First-principles data

Sn2CGe in P63mc, No. 186 by r²SCAN → volume of the unit cell (Z = 2) 176.1 Å³, volume per atom 22.02 Å³
SnSi3C2Ge2 in P3m1, No. 156 by MACE-MPA-0 (machine-learned potential) → volume of the unit cell 139.1 Å³, number of formula units Z 1
shandite-type Co3InSnS2 by r²SCAN → volume of the unit cell (hexagonal axes, Z = 3) 323.2 Å³, volume per atom 15.39 Å³
TiCu4Al3 in I4/mmm, No. 139 by PET-OMat-S (machine-learned potential) → volume of the unit cell 217.1 Å³, number of formula units Z 2
NaCl-type barium monoxide by rigid-ion Morse (force field) → volume of the unit cell (Z = 4) 166.5 Å³
CdZn3O4 in Imm2, No. 44 by GGA-PBEsol → volume of the unit cell (16 atoms) 197.7 Å³
TiNbRu2As2 in P-4m2 by GGA-PBEsol → volume of the unit cell 101.2 Å³, number of atoms in the cell 6
Co3Ir2 in C2/m, No. 12 by r²SCAN → volume of the unit cell (Z = 2) 125.0 Å³, volume per atom 12.50 Å³
VW3C4 in Fmm2, No. 42 by r²SCAN → volume of the unit cell 325.7 Å³, number of atoms in the cell 32, volume per atom 10.18 Å³
Sc2Co4BCSi2 in Amm2, No. 38 by MACE-MPA-0 (machine-learned potential) → volume of the unit cell (Z = 2) 231.2 Å³
titanium ditelluride (TiTe2) in Fd-3m, No. 227 by r²SCAN → volume of the unit cell (Z = 16) 1368 Å³
Al5NP4 in Imm2, No. 44 by r²SCAN → volume of the unit cell 361.5 Å³, number of atoms in the cell 20
La2SnO in I-42d, No. 122 by r2SCAN+rVV10 → volume of the unit cell (Z = 4) 435.5 Å³
YZr2RhPt2Zn3 in Amm2, No. 38 by r²SCAN → volume of the unit cell (18 atoms) 321.3 Å³
InC in Fm-3m, No. 225 by PET-MAD-S 1.6 (machine-learned potential) → volume of the unit cell 109.6 Å³, number of atoms in the cell 8
GeS2 in I-4 by r2SCAN+rVV10 → volume of the unit cell (Z = 10) 992.4 Å³